Formula & Symmetry & Theory & Redness minus yellowness (a* − b*) \\
\hline
Zn$_3$Li$_4$Ge & P-4m2, #115 & r2SCAN & 22 \\
PtNaB & Cmce, #64 & r2SCAN & -15 \\
Sc2C & P-3m1 & r2SCAN & -8 \\